Computed values

PET-OMat-S (machine-learned potential) gives trigonal In6PAs4Sb [P3m1] a lowest q = 0 optical phonon frequency ν_opt (minus sign if imaginary) of 22.74 cm-1.
rVV10 gives orthorhombic PH2F3 [Cmcm] (under 2 GPa) a lowest q = 0 optical phonon frequency ν_opt (minus sign if imaginary) of -42.72 cm-1.